CuMnRhO₄ in Imma by r2SCAN+rVV10 → conventional cell volume 290.4 Å³, number of atoms in the cell 28
Ag₃AuSe₂ in R3̄m by MACE-MPA-0 (machine-learned potential) → conventional cell volume (hexagonal axes) 548.8 Å³, number of atoms in the cell 18
Bi₃V₃N₈ in Pm by PET-OMat-S (machine-learned potential) → conventional cell volume 228.8 Å³, number of formula units Z 1, volume per atom 16.34 Å³
ThCdNAs in R-3m by revPBE0+SOC → conventional cell volume (hexagonal axes, Z = 6) 505.5 Å³
W₃MoS₅Se₃ in P3m1 by r2SCAN+D3(BJ) → conventional cell volume 226.5 Å³, number of formula units Z 1
orthorhombic tridymite (SiO₂) in C222₁ by RPBE → conventional cell volume 359.0 Å³, number of atoms in the cell 24, volume per atom 14.96 Å³
Ag₆Al₅Si₆BO₂₄ in P1 by HSE06 hybrid DFT → conventional cell volume 733.3 Å³, number of atoms in the cell 42
LaPdAl in P6̄m2 by optB88-vdW → conventional cell volume 70.73 Å³, number of formula units Z 1
alpha-V₂C by GGA-PBE → conventional cell volume 131.0 Å³, number of atoms in the cell 12, volume per atom 10.92 Å³
Ru₃ZnAl₄ in Pmmm by GGA-PBEsol → conventional cell volume (Z = 1) 107.1 Å³
fcc Al by DFT-LDA → conventional cell volume (4 atoms) 63.55 Å³
Mg₄SiGeO₈ in I4̄ by r2SCAN+D3(BJ)-ATM → conventional cell volume 323.1 Å³, number of atoms in the cell 28
NaV₃O₈ in P2₁/m by PBE+U → conventional cell volume (24 atoms) 318.7 Å³, volume per atom 13.28 Å³
Cs₂NaNF₆ in Fm3̄m by HSE06 hybrid DFT → conventional cell volume 640.3 Å³, number of formula units Z 4, volume per atom 16.01 Å³
Ni₃InSn₂ in P6/mmm by MACE-MPA-0 (machine-learned potential) → conventional cell volume 104.7 Å³, number of formula units Z 1, volume per atom 17.45 Å³
galena (PbS) by PET-OMAD-S (machine-learned potential) → conventional cell volume 205.9 Å³, number of formula units Z 4